Calculated properties

Within PET-OMat-S (machine-learned potential), ZnYbS2 (R-3m, rhombohedral) (remark: doubtful: it relaxed to a cell whose proportions differ from the given one's by over 8%) is found to have a conventional cell volume (hexagonal axes) of 248.4 Å³, a number of formula units Z of 3 and a volume per atom of 20.70 Å³.
Hf2Ge2TeSe (P4mm) was studied in r2SCAN+rVV10, where its conventional cell volume equals 123.3 Å³, its number of atoms in the cell equals 6 and its volume per atom equals 20.55 Å³.